Calculated properties

* Pd₄Sb₄Zr₃ in I4̄2m, #121: r2SCAN (remark: without LO-TO splitting) highest-frequency Γ mode without LO–TO splitting 219 cm^-1
* ScSe₅ in Cmcm, #63, Bi-for-Se substitution (3-fold site), substituted fraction x = 1/30: TASK (remark: doubtful) N(E) within ~0.4 eV of E_F 0.177 states/eV per atom
* HfZn2Al5 in C2/m: r2SCAN V_zz at the Hf nucleus -12.1 ×10²¹ V/m², Hf quadrupolar asymmetry parameter η_Q 0.57, Hf NQCC (absolute value) 983 MHz, highest-frequency Hf NQR line 204 MHz, V_zz at the Zn nucleus -4.60 ×10²¹ V/m², Zn quadrupolar asymmetry parameter η_Q 0.74
* HgMgSe₂ in P3m1, #156: HSE06 with spin–orbit coupling relaxation-time-normalized electrical conductivity of the undoped crystal at 600 K 0.00015 ×10¹⁸ per Ω m s, relaxation-time-normalized electrical conductivity of the undoped crystal at 900 K 0.0081 ×10¹⁸ per Ω m s
* Ir₂Ta₃Ti₃ in R32, #155: r2SCAN interband ε_2 at 3 eV 15, interband ε_2 at 5 eV 13
* AsCuK₂ in Cmcm, #63: r2SCAN+rVV10 and r2SCAN strongest IR peak position 254 cm^-1, integrated IR intensity (strongest peak) 85.3 km/mol, infrared intensity sum 400 km/mol, frequency of the highest polar LO mode 292 cm^-1
* AgRbS in P6₃/mmc, #194: PET-OMat-S+D3(BJ) (machine-learned potential) lowest zone-center optical phonon frequency (negative if imaginary) 51.03 cm^-1
* Na2LiAs2 in C2/m: r2SCAN plasma frequency ω_p 2.94 eV, square root of the mean-square Fermi velocity 4.71 ×10⁵ m/s, ρλ 27.3 ×10⁻¹⁶ Ω m², smallest principal plasma frequency 2.04 eV, largest intraband plasma frequency 3.57 eV, resistivity–mean free path product along the best axis 20.0 ×10⁻¹⁶ Ω m²
* Ge₄Ir₃La₂Ru in P4̄m2, #115: r2SCAN average volume of lanthanum atoms by Bader partitioning 20.3 Å³, average volume of ruthenium atoms by Bader partitioning 18.8 Å³, average volume of iridium atoms by Bader partitioning 22.6 Å³, average volume of germanium atoms by Bader partitioning 15.0 Å³
* O₄SbV in I4₁md, #109, neutral vanadium vacancy, simulation box of 24 atoms: HSE06 (remark: doubtful) computed widest band gap in the vicinity of the Fermi level 2.179 eV
* rhombohedral perovskite lanthanum aluminium oxide, Al vacancy complexed with a F-for-O substitution: HSE06 (remark: a level of F_O–v_Al may be missing) pair binding energy (F_{O}⁺ + V_{Al}³⁻ ⇌ (F_{O}–V_{Al})²⁻, > 0 is attractive) 1.16 eV
* Hf3ZnO in Cmcm: r2SCAN bulk modulus B 161 GPa
* INiO₆Rb in P312, #149, pressurized to 4.5 GPa: revTPSS atomic volume 14.5 A^3/atom
* KNaO₄Te in P2₁/m, #11: r2SCAN shifted to the HSE06 gap static refractive index n(0) 1.62, high-frequency dielectric constant 2.64, refractive index n (λ = 589 nm) 1.65, zero-frequency electronic birefringence Δn(0) 0.043, birefringence at 589 nm 0.043, Abbe value 33
* Co₄(C₂O₄)(PO₄)₂·2H₂O in P2₁/c, #14: r2SCAN+U+rVV10 Néel temperature T_N 13 K, magnetic transition temperature (MFA) 27 K, Curie–Weiss temperature -32 K
* AsCu₃S₃Se in Cm, #8, (0 0 1) surface, outermost layer SeS, subsurface 2 Cu and, on the other side, outermost layer CuAs, subsurface 2 S: r2SCAN average surface energy 0.57 J/m2, azimuthally averaged mean surface stress (tensile > 0) 1.1 N/m
* CoAl contact to AlP(001): r2SCAN interface energy E_int 1.46 J/m2
* Mg(ClO₄)₂·2H₂O in C2/m, #12: r2SCAN+rVV10 energy above the convex hull 47 meV atom⁻¹, E_coh 3.27 eV/atom, volumetric mass density 2.37 g/cm^3
* BaN2 in C2/c: r2SCAN heat of formation -0.68 eV/atom; vs expt.: formation enthalpy -41 kcal/mol, or -0.593 eV/atom (298 K)
* Ag16Be7MnGe8S32 in I-4: r2SCANh volumetric mass density 4.47 g/cm^3, decomposition energy (negative if stable) 2 meV atom⁻¹
* beta-oxovanadium(V) phosphate, T = 300 K: r2SCAN median speed of the phonons responsible for heat conduction along the hardest heat-flow direction 2.0 km/s, τ_median of heat carriers along the axis of smallest κ 5.5 ps
* Cs2Rb3InBr6 in C2/m: r2SCAN+rVV10 average volume of cesium atoms by Bader partitioning 39.8 Å³, average volume of rubidium atoms by Bader partitioning 29.8 Å³, average volume of indium atoms by Bader partitioning 35.2 Å³, average volume of bromine atoms by Bader partitioning 47.3 Å³
* CuInY in P6̄2m, #189: r2SCAN −ΔE for reaction with Mg(s) 0.17 eV per Mg atom, first-step mass gain due to Mg uptake 6.8 %
* InN₄ScY₂ in P4mm, #99: PBEsol direction-averaged hole mass m_h (harmonic mean) 0.368 m0, Voigt–Reuss–Hill shear modulus 106.8 GPa, modulus of elasticity (Hill average) 266.5 GPa, elastic stiffness constant C11 336.2 GPa, elastic stiffness constant C12 76.05 GPa